DFT results

[r2SCAN+rVV10] monoclinic Rb2CaCeSe4 (P2/m, No. 10): electric field gradient (EFG) Vzz at calcium nuclei = 0.85 ×10²¹ V/m², calcium electric field gradient (EFG) asymmetry parameter = 0.05, absolute value of eQV_zz/h at the calcium nucleus = 0.839 MHz, highest pure quadrupole resonance frequency of calcium = 0.180 MHz, electric field gradient (EFG) Vzz at cerium nuclei = 7.78 ×10²¹ V/m², cerium electric field gradient (EFG) asymmetry parameter = 0.85
[DFT-r2SCAN] monoclinic copper oxyselenite (P21/c, No. 14): electric field gradient (EFG) Vzz at selenium nuclei = -37.1 ×10²¹ V/m², selenium electric field gradient (EFG) asymmetry parameter = 0.10
[r2SCAN+rVV10] orthorhombic BaAu2SiTe4 (I222, No. 23): electric field gradient (EFG) Vzz at barium nuclei = -4.22 ×10²¹ V/m², barium electric field gradient (EFG) asymmetry parameter = 0.74, absolute value of eQV_zz/h at the barium nucleus = 24.1 MHz, highest pure quadrupole resonance frequency of barium = 13.1 MHz, electric field gradient (EFG) Vzz at silicon nuclei = 0.55 ×10²¹ V/m², silicon electric field gradient (EFG) asymmetry parameter = 0.90
[r2SCAN+U+rVV10] monoclinic Mn5FeO12 (C2/m, No. 12): electric field gradient (EFG) Vzz at iron nuclei = 19.2 ×10²¹ V/m², iron electric field gradient (EFG) asymmetry parameter = 0.13
[DFT-r2SCAN] orthorhombic RaZnOS (Cmcm, No. 63): electric field gradient (EFG) Vzz at radium nuclei = -17.2 ×10²¹ V/m², radium electric field gradient (EFG) asymmetry parameter = 0.16, electric field gradient (EFG) Vzz at zinc nuclei = -1.27 ×10²¹ V/m², zinc electric field gradient (EFG) asymmetry parameter = 0.11, absolute value of eQV_zz/h at the zinc nucleus = 3.76 MHz, highest pure quadrupole resonance frequency of zinc = 1.13 MHz
[DFT-r2SCAN] tetragonal Mn2TiAl (P4/mmm, No. 123): electric field gradient (EFG) Vzz at manganese nuclei = -1.16 ×10²¹ V/m², manganese electric field gradient (EFG) asymmetry parameter = 0.00, absolute value of eQV_zz/h at the manganese nucleus = 9.24 MHz, highest pure quadrupole resonance frequency of manganese = 2.77 MHz, electric field gradient (EFG) Vzz at titanium nuclei = 3.22 ×10²¹ V/m², titanium electric field gradient (EFG) asymmetry parameter = 0.00
[DFT-r2SCAN] monoclinic CsRb2EuF6 (C2/m, No. 12): electric field gradient (EFG) Vzz at cesium nuclei = -7.67 ×10²¹ V/m², cesium electric field gradient (EFG) asymmetry parameter = 0.13, absolute value of eQV_zz/h at the cesium nucleus = 0.636 MHz, highest pure quadrupole resonance frequency of cesium = 0.136 MHz, electric field gradient (EFG) Vzz at rubidium nuclei = 3.57 ×10²¹ V/m², rubidium electric field gradient (EFG) asymmetry parameter = 0.99
[DFT-r2SCAN] LaCo2In9 (P6/mmm): electric field gradient (EFG) Vzz at lanthanum nuclei = -3.94 ×10²¹ V/m², lanthanum electric field gradient (EFG) asymmetry parameter = 0.00, absolute value of eQV_zz/h at the lanthanum nucleus = 19.6 MHz, highest pure quadrupole resonance frequency of lanthanum = 4.21 MHz, electric field gradient (EFG) Vzz at cobalt nuclei = -0.98 ×10²¹ V/m², cobalt electric field gradient (EFG) asymmetry parameter = 0.00
[DFT-r2SCAN] tetragonal Pt12GaSn3 (P4/mmm, No. 123): electric field gradient (EFG) Vzz at gallium nuclei = -0.91 ×10²¹ V/m², gallium electric field gradient (EFG) asymmetry parameter = 0.00, absolute value of eQV_zz/h at the gallium nucleus = 3.75 MHz, highest pure quadrupole resonance frequency of gallium = 1.88 MHz
[DFT-r2SCAN] monoclinic Sc4GeSbTe2 (P2/m, No. 10): electric field gradient (EFG) Vzz at germanium nuclei = 0.60 ×10²¹ V/m², germanium electric field gradient (EFG) asymmetry parameter = 0.31, absolute value of eQV_zz/h at the germanium nucleus = 2.82 MHz, highest pure quadrupole resonance frequency of germanium = 0.467 MHz, electric field gradient (EFG) Vzz at antimony nuclei = -0.74 ×10²¹ V/m², antimony electric field gradient (EFG) asymmetry parameter = 0.53
[DFT-r2SCAN] Sc5Ru6Sb (Immm): electric field gradient (EFG) Vzz at antimony nuclei = -1.83 ×10²¹ V/m², antimony electric field gradient (EFG) asymmetry parameter = 0.17, absolute value of eQV_zz/h at the antimony nucleus = 24.0 MHz, highest pure quadrupole resonance frequency of antimony = 7.15 MHz
[r2SCAN+U] orthorhombic CuRh3O6 (Cmmm, No. 65): electric field gradient (EFG) Vzz at copper nuclei = -12.1 ×10²¹ V/m², copper electric field gradient (EFG) asymmetry parameter = 0.01, absolute value of eQV_zz/h at the copper nucleus = 64.5 MHz, highest pure quadrupole resonance frequency of copper = 32.3 MHz
[DFT-r2SCAN] Pr2Ti2O5S2 (I4/mmm): electric field gradient (EFG) Vzz at titanium nuclei = 2.42 ×10²¹ V/m², titanium electric field gradient (EFG) asymmetry parameter = 0.00, absolute value of eQV_zz/h at the titanium nucleus = 14.5 MHz, highest pure quadrupole resonance frequency of titanium = 3.10 MHz
[DFT-r2SCAN] tetragonal FeNi2ZnC (P4/mmm, No. 123): electric field gradient (EFG) Vzz at iron nuclei = -5.76 ×10²¹ V/m², iron electric field gradient (EFG) asymmetry parameter = 0.00, electric field gradient (EFG) Vzz at nickel nuclei = -2.97 ×10²¹ V/m², nickel electric field gradient (EFG) asymmetry parameter = 0.26, absolute value of eQV_zz/h at the nickel nucleus = 11.6 MHz, highest pure quadrupole resonance frequency of nickel = 5.88 MHz
[DFT-r2SCAN] trigonal Ni2RhZn6 (P-3m1, No. 164): electric field gradient (EFG) Vzz at nickel nuclei = 0.30 ×10²¹ V/m², nickel electric field gradient (EFG) asymmetry parameter = 0.00, absolute value of eQV_zz/h at the nickel nucleus = 1.17 MHz, highest pure quadrupole resonance frequency of nickel = 0.584 MHz, electric field gradient (EFG) Vzz at rhodium nuclei = -2.35 ×10²¹ V/m², rhodium electric field gradient (EFG) asymmetry parameter = 0.00
[DFT-r2SCAN] tetragonal PtCuAl4 (P4/mmm, No. 123): electric field gradient (EFG) Vzz at aluminum nuclei = 0.44 ×10²¹ V/m², aluminum electric field gradient (EFG) asymmetry parameter = 0.65